Simulation summary

We ran r2SCAN on sodium manganese chromium selenide (Na2MnCr2Se6) (C2/m, monoclinic) and found that its energy above the convex hull is 3 meV atom⁻¹, its E_coh is 3.49 eV atom⁻¹ and its crystal density is 4.61 g/cm³.
We ran r2SCAN on Ag2ZnSnS4 (I-42m) and found that its ΔHf is -0.5 eV atom⁻¹.
When Sr2MgGa3Ge4 (P-4m2) is calculated with r2SCAN, the ωp is 5.42 eV, the √⟨v_F²⟩ is 10.1 ×10⁵ m/s, the ρ0λ product is 18.4 ×10⁻¹⁶ Ω m², the plasma frequency along the direction where it is lowest is 1.58 eV, the maximum plasma frequency is 6.54 eV and the best-axis ρλ is 13.0 ×10⁻¹⁶ Ω m².
When K4Cu2SbAs (Amm2) is calculated with r2SCAN+rVV10, the closest Cu–As contact distance is 2.31 Å, the closest Cu–Sb contact distance is 2.50 Å, the shortest K–K distance is 3.29 Å and the closest K–As contact distance is 3.43 Å.
We ran r2SCAN shifted to the HSE06 gap on B8CsF2KO12 (P321, trigonal) and found that its refractive index at 589 nm (E ⊥ c) is 1.57 and its refractive index along the c axis at 589 nm is 1.48.
We ran r2SCAN on a Ni2B/diamond(001) Schottky contact and found that its interfacial energy per unit area (γ_int) is 3.60 J/m².
We ran r2SCAN+rVV10 on the (110) face of In-Ga-Bi compound InGaBi2 (I-42d, tetragonal) (Bi-terminated, with InGa beneath) and found that its surface formation energy is 0.5 J/m².
We ran vdW-DF3-opt2 on the Ni-Cu-Sn compound Ni2CuSn4 (R-3m, rhombohedral) and found that its average DOS within approximately ±0.2 eV of the Fermi level is 0.380 states/eV per atom.